{"compound": "Hg4Zn4Se7Te", "space_group": "P3m1", "method": "DFT (PBEsol)", "unit cell volume [Å³]": 420.0, "number of formula units Z": 1}
{"compound": "RaP2O6", "space_group": "P-31m", "method": "r2SCAN+D3(BJ)", "unit-cell volume [Å³]": 108.9, "number of atoms in the cell": 9, "volume per atom [Å³]": 12.10}
{"compound": "CoFe3S4", "space_group": "I-42m", "method": "DFT-LDA", "volume of the conventional unit cell (16 atoms) [Å³]": 240.3, "volume per atom [Å³]": 15.02}
{"compound": "Pb4NaKRb2", "space_group": "Cmcm", "method": "r2SCAN meta-GGA", "cell volume V [Å³]": 1321, "number of atoms in the cell": 32}
{"compound": "CdHgO2", "space_group": "P4/mmm", "method": "rSCAN", "unit cell volume [Å³]": 55.29, "number of formula units Z": 1, "volume per atom [Å³]": 13.82}
{"compound": "LaGaO3", "space_group": "Imma", "method": "PET-MAD-S 1.6 (machine-learned potential)", "volume of the conventional unit cell (20 atoms) [Å³]": 235.3}
{"compound": "SiGe", "space_group": "C2/m", "method": "PET-MAD-S 1.6 (machine-learned potential)", "unit cell volume [Å³]": 342.3, "number of formula units Z": 8}
{"compound": "SnSi5C2", "space_group": "Cm", "method": "GFN1-xTB (tight binding)", "unit-cell volume (16 atoms) [Å³]": 274.2}
{"compound": "sodium lutetium sulfide", "space_group": "R-3m", "method": "SevenNet-0 (machine-learned potential)", "volume of the conventional unit cell (hexagonal axes, Z = 3) [Å³]": 263.7, "volume per atom [Å³]": 21.98}
{"compound": "Hf4Co3Au", "space_group": "Pm", "method": "HISS", "remark": "doubtful: it relaxed to a cell whose proportions differ from the given one's by over 8%", "cell volume (Z = 1) [Å³]": 132.6}
{"compound": "Ga2CuLaIn", "space_group": "I-4m2", "method": "DFT (PBEsol)", "volume of the unit cell (10 atoms) [Å³]": 200.3, "volume per atom [Å³]": 20.03}
{"compound": "Cu5Ni", "space_group": "C2/m", "method": "DFT (PBE)", "volume of the conventional unit cell (12 atoms) [Å³]": 140.2}